Computed values

r²SCAN+rVV10 run on glassy SiO1.556N0.296 (remark: a learned potential made the glass; the cells have voids) finished: electronic dielectric constant = 2.40, static dielectric constant = 4.45
r²SCAN+rVV10 run on glassy 72.6ZrO2–20.4Al2O3–7Nb2O5 (mol%) (remark: a learned potential made the glass) finished: electronic dielectric constant = 4.30, static dielectric constant = 20.3
r²SCAN+rVV10 run on glassy Ge23As9Se68 (remark: a learned potential made the glass) finished: electronic dielectric constant = 6.40, static dielectric constant = 9.09
r²SCAN+rVV10 run on glassy Si0.41Ca0.25B0.19Al0.15O1.354N0.15 (remark: a learned potential made the glass) finished: electronic dielectric constant = 2.61, static dielectric constant = 7.30
r²SCAN+rVV10 run on amorphous Ta85Al15 oxide (remark: a learned potential made the glass) finished: electronic dielectric constant = 4.01, static dielectric constant = 17.3
r²SCAN+rVV10 run on glassy 42.1In2O3–16.7Al2O3–25.4ZnO–15.9SnO2 (mol%) (remark: a learned potential made the glass) finished: electronic dielectric constant = 4.08, static dielectric constant = 14.7
r²SCAN+rVV10 run on glassy B55C28N17 (mass density 2.530 g cm⁻³) (remark: a learned potential made the glass) finished: electronic dielectric constant = 8.19, static dielectric constant = 12.8
r²SCAN+rVV10 run on glassy 45.6SnO2–43.3ZnO–11.1Ga2O3 (mol%) (remark: a learned potential made the glass) finished: electronic dielectric constant = 4.11, static dielectric constant = 14.9
r²SCAN+rVV10 run on glassy B59N30H11 (mass density 1.821 g cm⁻³) (remark: a learned potential made the glass) finished: electronic dielectric constant = 4.61, static dielectric constant = 6.65
r²SCAN+rVV10 run on glassy 65.2HfO2–24.3GeO2–10.5Ta2O5 (mol%) (remark: a learned potential made the glass) finished: electronic dielectric constant = 4.09, static dielectric constant = 16.8
r²SCAN+rVV10 run on glassy 37.4Bi2O3–47.3TiO2–15.3Nb2O5 (mol%) (remark: a learned potential made the glass) finished: electronic dielectric constant = 5.33, static dielectric constant = 31.7